Calculated properties

When monoclinic Li$_3$Np$_2$TiS$_6$ in No. 12 is calculated with r2SCAN, the electron effective mass is 0.61 m_e.

When stannite Cu2CdSiTe4 in I-42m is calculated with PBEsol+D3(BJ) (remark: doubtful), the electron effective mass is 0.07 m_e.

We ran r2SCAN on Ba4N2HCl in R-3m and found that its electron effective mass is 0.74 m_e.

When monoclinic RbRh(SO$_4$)$_2$ in No. 12 is calculated with r2SCAN, the electron effective mass is 2.10 m_e.

When tetragonal NbPS$_6$ in No. 142 is calculated with r2SCAN+rVV10, the electron effective mass is 1.60 m_e.

When monoclinic La$_2$YIn$_3$Se$_6$ in No. 12 is calculated with HSE06, the electron effective mass is 0.62 m_e.

We ran r2SCAN on trigonal Ac$_2$O$_3$ in No. 164 and found that its electron effective mass is 0.34 m_e.

We ran r2SCAN on Zn4CsP2As in P4/mmm and found that its electron effective mass is 0.22 m_e.

When sillimanite (Al$_2$SiO$_5$) in No. 62 is calculated with r2SCAN, the electron effective mass is 0.43 m_e.

We ran r2SCAN+U on rhombohedral LuUO$_4$ in No. 166 and found that its electron effective mass is 9.50 m_e.

When cubic Be$_3$Mn$_4$Si$_3$O$_{12}$S in No. 218 is calculated with r2SCAN+U, the electron effective mass is 0.47 m_e.

When GaAl7N4P4 in R3m is calculated with HSE06 (remark: doubtful: the gap is so narrow that the bands may be inverted), the electron effective mass is 0.22 m_e.

When Cd2Zn2S3Se in Amm2 is calculated with r2SCAN, the electron effective mass is 0.16 m_e.

We ran r2SCAN on Bi7O5F11 in C2 and found that its electron effective mass is 1.00 m_e.

When Ga2SeS in P21/m is calculated with MS-PBEl, the electron effective mass is 0.19 m_e.

When perovskite YCrO$_3$ (-0.8% uniaxial strain along [100]) is calculated with r2SCAN (remark: not the ground state; doubtful: the result may have an error that comes from the set-up or the analysis), the electron effective mass is 1.47 m_e.

We ran r2SCAN+U+rVV10 on monoclinic Rb$_2$CrSnCl$_6$ in No. 12 and found that its electron effective mass is 6.90 m_e.

When monoclinic VOF$_3$ in No. 14 is calculated with r2SCAN+rVV10, the electron effective mass is 23.00 m_e.

We ran r2SCAN on triclinic TaSbO$_4$ in No. 2 and found that its electron effective mass is 2.40 m_e.

We ran optB88-vdW on tetragonal CaBaTi$_2$O$_6$ in No. 99 (remark: doubtful) and found that its electron effective mass is 0.61 m_e.

When rhombohedral LiThNTe in No. 166 is calculated with optPBE-vdW, the electron effective mass is 0.48 m_e.

We ran r2SCAN+U+rVV10 on Tl2MnFeCl6 in C2/m and found that its electron effective mass is 1.00 m_e.

We ran r2SCAN+rVV10 on monoclinic Bi$_2$InS$_4$I in No. 12 and found that its electron effective mass is 0.36 m_e.

We ran r2SCAN+rVV10 on rhombohedral CsTl$_2$InCl$_6$ in No. 148 and found that its electron effective mass is 3.60 m_e.

When monoclinic Sr$_2$LuSbO$_6$ in No. 12 is calculated with r2SCAN, the electron effective mass is 0.39 m_e.

When SnMg7S6Se2 in P3m1 is calculated with HLE16, the electron effective mass is 1.47 m_e.

When orthorhombic Sr$_5$Pb$_3$O$_8$ in No. 44 is calculated with rev-vdW-DF2, the electron effective mass is 0.69 m_e.

We ran r2SCAN on orthorhombic CaMnOSe in No. 29 and found that its electron effective mass is 0.43 m_e.

We ran r2SCAN on monoclinic LiTlNd$_2$Mo$_4$O$_{16}$ in No. 15 and found that its electron effective mass is 14.00 m_e.

When hexagonal BaCaSn in No. 186 is calculated with r2SCAN, the electron effective mass is 0.26 m_e.

When tetragonal Cd$_3$S$_2$Se in No. 115 is calculated with GLLB-SC, the electron effective mass is 0.14 m_e.

We ran r2SCAN on rhombohedral SrThN$_2$ in No. 166 and found that its electron effective mass is 0.46 m_e.